CdAg5Zn2 (space group I4/mmm, no. 139)
functional: r²SCAN
mean atomic volume: 16.9 Å3/atom

LaMoO4 (space group C2/c, no. 15)
functional: r2SCAN0
mean atomic volume: 13.6 Å3/atom

ordered LaNiAs0.5P0.5 (space group P-6m2, no. 187)
functional: r²SCAN
formation energy: -1.22 eV per atom

P42/mnm CoGa3(001) on Immm RbO(001)
functional: r2SCAN+rVV10
shortest interatomic distance across the interface: 3.57 Å
interface dipole: 2.81 eV

Cr3CoAs4 (space group P2/m)
functional: r²SCAN
fractional change in magnetic moment per fractional change in volume: 1.03
bulk modulus: 110 GPa

AgI2 (space group P-1, no. 2)
functional: r2SCAN+rVV10
average Ag Bader charge: 0.34 e
average I Bader charge: -0.17 e

Pt5Ag (space group Cmmm, no. 65)
functional: r²SCAN
mean atomic volume: 15.5 Å3/atom

cubic ZrO2(111)/monoclinic Te2O5(10-1)
functional: r2SCAN+rVV10
ideal work of separation: 1.27 J/m^2
shortest interatomic distance across the interface: 1.90 Å
interface dipole: -0.558 eV

CaLa2CoSn (space group P4/mmm, no. 123)
functional: r²SCAN
ħω_p: 3.13 eV
root-mean-square Fermi velocity: 4.58 ×10⁵ m/s
electrical resistivity times electron MFP: 24.4 ×10⁻¹⁶ Ω m²
lowest Drude plasma frequency: 1.86 eV
maximum plasma energy ħω_p: 3.60 eV
electrical resistivity times electron mean free path (ρ·λ) for transport along the best axis: 18.7 ×10⁻¹⁶ Ω m²

Sc2TiRu3 (space group P4/mmm, no. 123)
functional: r²SCAN
Ti quadrupolar coupling constant CQ (absolute value): 0.690 MHz
highest nuclear quadrupole resonance frequency of titanium: 0.148 MHz

PrPd2Ga (space group Pnma, no. 62)
functional: r²SCAN
average Pr Bader charge: 1.56 e
average Pd Bader charge: -0.84 e
average Ga Bader charge: 0.12 e

BaP10 (space group Cmc2_1, no. 36), calculated at 300 K
functional: r²SCAN
median group velocity of heat-carrying phonons along the direction of lowest thermal conductivity: 1.5 km s⁻¹
median phonon scattering time for heat-carrying modes in the direction of poorest heat conduction: 15 ps

Fr2NiCl4 (space group I4/mmm)
functional: r2SCAN+U+rVV10 shifted to the HSE06 gap
n⊥c (λ = 589 nm): 1.82
index of refraction along c at a wavelength of 589 nm: 1.80

P21/m Nb2Se3(10-1) on I4/mmm TaNi2(112)
functional: r2SCAN+rVV10
ideal work of separation: 1.71 J/m^2
shortest interatomic distance across the interface: 2.22 Å
ΔΦ (Nb2Se3 relative to TaNi2): 0.97 eV

Ni2O3 (space group P2/m), temperature: 300
functional: Boltzmann equation in r2SCAN+U
mean relative phonon linewidth at room temperature (r2SCAN+U): 0.8 %
wave-like tunneling fraction of the lattice thermal conductivity at room temperature from the Boltzmann transport equation with r2SCAN+U: 1.72 %

ordered La2BiSb0.5P0.5 (space group P2/m, no. 10)
functional: r2SCAN+rVV10
single-crystal elastic constant C11: 102 GPa
single-crystal elastic constant C12: 31.5 GPa
single-crystal elastic constant C13: 43.8 GPa
single-crystal elastic constant C22: 101 GPa
single-crystal elastic constant C23: 44.2 GPa
single-crystal elastic constant C33: 89.8 GPa

MnPdRuO6 (space group C2/c)
functional: r²SCAN
asymptotic Curie temperature: -477 K

Sr2CaSe3 (space group Immm, no. 71), calculated at 300 K
functional: r2SCAN+rVV10
cubic anharmonicity of the forces at classical thermal amplitudes as a percentage of the harmonic term: 18
Γ_4ph as a percentage of Γ_total for heat-carrying phonons: 12
wave-like tunneling share of κL in percent: 2

Bi2MnPdO6 (space group R3)
functional: r2SCAN+U and HSE06
maximum squared thickness-shear coupling factor: 14.6 %
maximum e31,f of a clamped film: 2.48 C m⁻²
highest piezoelectric harvester figure of merit: 12.7 GPa

Pd3Cu2In (space group Cmmm, no. 65)
functional: r²SCAN
imaginary part of the dielectric constant due to interband transitions at 0.5 eV: 34
imaginary part of the dielectric constant due to interband transitions at 0.75 eV: 20
imaginary part of the dielectric constant due to interband transitions at 1 eV: 21
imaginary part of the dielectric constant due to interband transitions at 1.25 eV: 21
imaginary part of the dielectric constant due to interband transitions at 1.5 eV: 19
imaginary part of the dielectric constant due to interband transitions at 2 eV: 16

Rb2CsNbO4 (space group I-42m, no. 121)
functional: GGA-PBEsol
crystallographic density Dx: 3.907 g/cm^3
mean nearest-neighbour distance: 2.222 Å
unit cell dimension a: 6.155 Å
lattice parameter c: 10.34 Å
average distance from the Cs site to its 4 nearest neighbors: 3.012 Å

FeInF6 (space group R-3)
functional: r2SCAN+U
formation energy: -2.72 eV per atom

tungstia (space group P6_3/mcm, no. 193)
functional: r2SCAN with spin–orbit coupling
conductivity-to-relaxation-time ratio (undoped, a direction, 900 K): 0.00075 ×10¹⁸ per Ω m s
undoped electrical conductivity over relaxation time along the c axis at 900 K: 0.0029 ×10¹⁸ per Ω m s

Sc3RuN (space group Pm-3m, no. 221)
functional: r²SCAN
crystallographic density Dx: 5.10 g/cm^3
energy above the convex hull of competing phases: 207 meV per atom
cohesive energy per atom: 5.60 eV per atom
density of states at the Fermi level: 0.64 per eV per atom